Simulation summary

BaCuOsO5 [C2/c] by r2SCAN+U → sizes of spin moments (with spin-orbit coupling, Os) 0.21 μB
FeNi₆Pt₅ [Immm, no. 71] by r2SCAN → sizes of spin moments (with spin-orbit coupling, Fe) 3.31 μB, sizes of spin moments (with spin-orbit coupling, Ni) 0.92 μB, sizes of spin moments (with spin-orbit coupling, Pt) 0.34 μB, net spin moment (with spin-orbit coupling) 9.97 μB per formula unit
YbRuIrSi₂ [I-4m2, no. 119] by r2SCAN → sizes of spin moments (with spin-orbit coupling, Yb) 0.21 μB, net spin moment (with spin-orbit coupling) 0.21 μB per formula unit
RbLiNpSe3 [Cmcm] by r2SCAN+rVV10 → sizes of spin moments (with spin-orbit coupling, Np) 2.90 μB
BiGa₂Te₄ [I4/m, no. 87] by r2SCAN+rVV10 → sizes of spin moments (with spin-orbit coupling, Bi) 0.38 μB
Li₂TlMnBr₆ [R-3, no. 148] by r2SCAN+U+rVV10 → sizes of spin moments (with spin-orbit coupling, Mn) 4.49 μB
Li5ReO5 [C2/m] by r2SCAN → sizes of spin moments (with spin-orbit coupling, Re) 0.76 μB
Pt₂NiGa [P4/mmm, no. 123] by r2SCAN → sizes of spin moments (with spin-orbit coupling, Ni) 0.68 μB, net spin moment (with spin-orbit coupling) 0.84 μB per formula unit
Rb₃Ac₂USe₆ [C2/m, no. 12] by r2SCAN+rVV10 → sizes of spin moments (with spin-orbit coupling, U) 2.63 μB, net spin moment (with spin-orbit coupling) 2.89 μB per formula unit
InPuO₄ [Cmmm, no. 65] by r2SCAN+U → sizes of spin moments (with spin-orbit coupling, Pu) 2.59 μB
ThCmO₄ [I4₁/amd, no. 141] by r2SCAN → sizes of spin moments (with spin-orbit coupling, Cm) 5.63 μB
K₅CmO₅ [C2/m, no. 12] by r2SCAN → sizes of spin moments (with spin-orbit coupling, Cm) 4.85 μB
Rb₂PuSnSe₄ [P2/m, no. 10] by r2SCAN+rVV10 → sizes of spin moments (with spin-orbit coupling, Pu) 4.18 μB
Cs₂KPuO₅ [Immm, no. 71] by r2SCAN+U → sizes of spin moments (with spin-orbit coupling, Pu) 1.08 μB
VWCrRh₉ [R3m, no. 160] by r2SCAN → sizes of spin moments (with spin-orbit coupling, V) 0.31 μB, sizes of spin moments (with spin-orbit coupling, Cr) 2.70 μB, net spin moment (with spin-orbit coupling) 1.72 μB per formula unit
HfMoCo4 [F-43m] by r2SCAN → sizes of spin moments (with spin-orbit coupling, Mo) 1.05 μB, sizes of spin moments (with spin-orbit coupling, Co) 1.76 μB, net spin moment (with spin-orbit coupling) 7.46 μB per formula unit